Computed values

SrZn₂As₂ (101̄1) [P3̄m1]/Ba₄Sb₂O (101) [I4/mmm] by r²SCAN+rVV10 -> work of separation 0.750 J/m², shortest distance across 1.97 Å, interface dipole 1.78 eV
TaB₂ (101̄2) [P6/mmm]/SnTe (100) [Fm3̄m] by r²SCAN+rVV10 (remark: this method failed a lab check: work of separation) -> work of separation 2.13 J/m²
Sb₂Te (0001) [P3̄m1]/ZnTe (111)B [F4̄3m] by r²SCAN+rVV10 (remark: this method failed a lab check: work of separation) -> work of separation 0.45 J/m²
PtCoO₂ (011̄2) [R3̄m]/FeCo (110) [Pm3̄m] by r²SCAN+rVV10 -> work of separation 3.10 J/m², shortest distance across 1.94 Å, contact potential 0.15 eV